DFT results

- monoclinic HfO2 [P21/c], Si on Hf's site next to Ta on Hf's site: r2SCAN meta-GGA (remark: some electrons of Si_Hf–Ta_Hf(-3) may be the host's own; some electrons of Si_Hf(-2) may be the host's own) E_bind for (Si_{Hf}–Ta_{Hf}) (q = -3) formed from Si_{Hf} (q = -2) + Ta_{Hf} (q = -1) (positive = bound) -0.17 eV
- C₁₅H₁₀O₂ [No. 2]: r²SCAN+rVV10 energy separation between the two highest valence bands 0.03 eV
- Ba1 Ca2 Co1 La1 [No. 123]: r2SCAN meta-GGA DOS(E_F) 0.55 per eV per atom
- zinc-blende InP [F-43m], interstitial Ti: r²SCAN+rVV10 with HSE06 band edges (remark: further charges may be stable) ZPL energy for electron capture by the +3 charge state 0.91 eV, d_FC (electron capture, initial charge state +3) 0.18 eV, mean phonon energy ħω for electron capture at q = +3 31 meV, lower limit of the Huang-Rhys parameter for electron capture at q = +3 5.8, classical ΔE_b for nonradiative electron capture at charge +3 0.73 eV, photoluminescence peak energy for radiative recombination of a conduction-band electron with the defect in charge state +3 0.73 eV
- Fe1 H6 V2 [No. 139]: r2SCAN meta-GGA atomic volume 6.4 Å^3/atom
- Eu5 H1 Sn3 [No. 140]: r2SCAN meta-GGA net spin moment 0.00 Bohr magnetons per atom
- Ge1 In2 N4 Zn1 [No. 121]: r2SCAN meta-GGA (remark: signs depend on the cell's orientation) e14 -0.64 C m⁻², e36 -0.37 C m⁻²
- Nb1 O1 [No. 221], O 1s core level, reference: IrO2, in space group 136: r2SCAN meta-GGA binding energy with respect to E_F 531.62 eV, XPS chemical shift 1.62 eV, initial-state contribution to the binding energy shift 1.06 eV, final-state contribution to the CLS 0.55 eV